r²SCAN+rVV10 run on ZnN4H8Cl2 in C2/m, no. 12 finished: 44 component of the elastic stiffness tensor in Voigt notation = 15.2 GPa, 55 component of the elastic stiffness tensor in Voigt notation = 17.0 GPa, 66 component of the elastic stiffness tensor in Voigt notation = 17.7 GPa, 15 component of the elastic stiffness tensor in Voigt notation = -4.5 GPa, 25 component of the elastic stiffness tensor in Voigt notation = 2.9 GPa, 35 component of the elastic stiffness tensor in Voigt notation = -14.7 GPa
r2SCAN run on Y2Ir in Pnma finished: shortest Y–Ir bond length = 2.80 angstrom